| crystal | symmetry | method | result |
|---|---|---|---|
| PdMnSi | Pnma | r²SCAN | unscreened plasma frequency 3.34 eV; r.m.s. Fermi speed 4.42 ×10⁵ m/s; ρ0 × λ 23.3 ×10⁻¹⁶ Ω m²; minimum unscreened plasma frequency 3.25 eV; maximum plasma frequency 3.46 eV; ρ × λ (best axis) 21.5 ×10⁻¹⁶ Ω m² |
| Au₉Cu₂Ca₃ | Immm | r²SCAN | unscreened plasma frequency 4.17 eV; r.m.s. Fermi speed 7.76 ×10⁵ m/s; ρ0 × λ 23.7 ×10⁻¹⁶ Ω m²; minimum unscreened plasma frequency 3.70 eV; maximum plasma frequency 4.59 eV; ρ × λ (best axis) 18.1 ×10⁻¹⁶ Ω m² |
| ZnAgCa | Imm2 | r²SCAN | unscreened plasma frequency 4.84 eV; r.m.s. Fermi speed 5.91 ×10⁵ m/s; ρ0 × λ 13.9 ×10⁻¹⁶ Ω m²; minimum unscreened plasma frequency 4.23 eV; maximum plasma frequency 5.88 eV; ρ × λ (best axis) 10.3 ×10⁻¹⁶ Ω m² |
| Pt₅Pd₂Zr | Fmmm | r²SCAN | unscreened plasma frequency 3.99 eV; r.m.s. Fermi speed 3.35 ×10⁵ m/s; ρ0 × λ 11.6 ×10⁻¹⁶ Ω m²; minimum unscreened plasma frequency 3.68 eV; maximum plasma frequency 4.45 eV; ρ × λ (best axis) 9.70 ×10⁻¹⁶ Ω m² |
| NiRh4Pt4 | I4/mmm | r²SCAN | unscreened plasma frequency 6.11 eV; r.m.s. Fermi speed 4.28 ×10⁵ m/s; ρ0 × λ 6.34 ×10⁻¹⁶ Ω m²; minimum unscreened plasma frequency 6.09 eV; maximum plasma frequency 6.14 eV; ρ × λ (best axis) 6.19 ×10⁻¹⁶ Ω m² |
| Al₉Fe₄ErSi₆ | P4₂/nmc | r²SCAN | unscreened plasma frequency 0.54 eV; r.m.s. Fermi speed 2.04 ×10⁵ m/s; ρ0 × λ 402 ×10⁻¹⁶ Ω m²; minimum unscreened plasma frequency 0.51 eV; maximum plasma frequency 0.59 eV; ρ × λ (best axis) 316 ×10⁻¹⁶ Ω m² |
| CuSe | F4̄3m | r²SCAN | unscreened plasma frequency 5.81 eV; r.m.s. Fermi speed 5.68 ×10⁵ m/s; ρ0 × λ 8.60 ×10⁻¹⁶ Ω m² |
| Nb₃ZrCa₄N₈ | R3̄m | r²SCAN | unscreened plasma frequency 4.24 eV; r.m.s. Fermi speed 5.29 ×10⁵ m/s; ρ0 × λ 15.2 ×10⁻¹⁶ Ω m²; minimum unscreened plasma frequency 3.39 eV; maximum plasma frequency 4.61 eV; ρ × λ (best axis) 13.0 ×10⁻¹⁶ Ω m² |